Simulation summary

formula  symmetry  method  remark  net moment m per formula unit [μB]
2H-BaMnO3  P63/mmc  TASK  not the ground state  3.0